Compound  Space group  System  Functional  Result
SrZnBi2  I4/mmm  wavelength: 677, thickness: 10  r2SCAN, from the optical spectrum  Drude plasma frequency 4.08 eV
KIn3Cl4  P21/m  (001) surface  r2SCAN+rVV10  specific surface energy 0.17 J m⁻²